Calculated properties

monoclinic cacodylic acid (C2H7AsO2) | r2SCAN+rVV10 shifted to the HSE06 gap | n_∞ 1.61 | electronic contribution to the dielectric constant 2.60 | optical constant n at 589 nm 1.63 | Δn (long-wavelength limit) 0.037 | refractive-index anisotropy at 589 nm 0.040 | Abbe's number 57
Na2LiAg3Cl6 in C2/m | r2SCAN shifted to the HSE06 gap | n_∞ 1.81 | electronic contribution to the dielectric constant 3.28 | optical constant n at 589 nm 1.84 | Δn (long-wavelength limit) 0.002 | refractive-index anisotropy at 589 nm 0.003 | Abbe's number 39
FeCr2O4 in I41/amd | r2SCAN+U shifted to the HSE06 gap | n_∞ 2.18 | electronic contribution to the dielectric constant 4.77 | optical constant n at 589 nm 2.29 | Δn (long-wavelength limit) 0.069 | refractive-index anisotropy at 589 nm 0.121 | photon energy hν at the 1 per micron onset of direct absorption 2.74 eV [expt.: FeCr2O4 (chromite, Fd-3m): refractive index 2.16 (at 589 nm, cubic)]
K4CrO4(NO3)2 in P2_1/c | r2SCAN shifted to the HSE06 gap | n_∞ 1.68 | electronic contribution to the dielectric constant 2.81 | optical constant n at 589 nm 1.71 | Δn (long-wavelength limit) 0.067 | refractive-index anisotropy at 589 nm 0.071 | Abbe's number 28
Sr2BiFeO6 in P2_1/c | r2SCAN+U shifted to the HSE06 gap | n_∞ 2.29 | electronic contribution to the dielectric constant 5.26 | optical constant n at 589 nm 2.52 | Δn (long-wavelength limit) 0.052 | refractive-index anisotropy at 589 nm 0.112 | photon energy hν at the 1 per micron onset of direct absorption 2.46 eV
C21H15NS2 in P-1 | r2SCAN+rVV10 shifted to the HSE06 gap | n_∞ 2.00 | electronic contribution to the dielectric constant 4.00 | optical constant n at 589 nm 2.18 | Δn (long-wavelength limit) 0.541 | refractive-index anisotropy at 589 nm 0.835 | photon energy hν at the 1 per micron onset of direct absorption 2.81 eV
chalcopyrite InGaAs2 | r2SCAN+rVV10 shifted to the HSE06 gap | n_∞ 3.36 | electronic contribution to the dielectric constant 11.3 | optical constant n at 589 nm 3.83 | Δn (long-wavelength limit) 0.017 | refractive-index anisotropy at 589 nm 0.021 | photon energy hν at the 1 per micron onset of direct absorption 0.93 eV
Cs2SiTeSeS in C2/m | r2SCAN+rVV10 shifted to the HSE06 gap | n_∞ 2.04 | electronic contribution to the dielectric constant 4.16 | optical constant n at 589 nm 2.13 | Δn (long-wavelength limit) 0.203 | refractive-index anisotropy at 589 nm 0.270 | Abbe's number 15
CsScInCl6 in P312 | r2SCAN+rVV10 shifted to the HSE06 gap | n_∞ 1.89 | electronic contribution to the dielectric constant 3.56 | optical constant n at 589 nm 2.40 | Δn (long-wavelength limit) 0.242 | refractive-index anisotropy at 589 nm 0.958 | photon energy hν at the 1 per micron onset of direct absorption 1.09 eV
aragonite-type AmBO3 | r2SCAN shifted to the HSE06 gap | n_∞ 1.92 | electronic contribution to the dielectric constant 3.70 | optical constant n at 589 nm 1.97 | Δn (long-wavelength limit) 0.155 | refractive-index anisotropy at 589 nm 0.198 | Abbe's number 23
W2O2Te3Se4Cl8 in Cc | r2SCAN+U+rVV10 shifted to the HSE06 gap | n_∞ 2.53 | electronic contribution to the dielectric constant 6.42 | optical constant n at 589 nm 2.99 | Δn (long-wavelength limit) 0.072 | refractive-index anisotropy at 589 nm 0.330 | photon energy hν at the 1 per micron onset of direct absorption 1.67 eV
KBeCl3 in C2/m | r2SCAN+rVV10 shifted to the HSE06 gap | n_∞ 1.65 | electronic contribution to the dielectric constant 2.73 | optical constant n at 589 nm 1.67 | Δn (long-wavelength limit) 0.021 | refractive-index anisotropy at 589 nm 0.022 | Abbe's number 55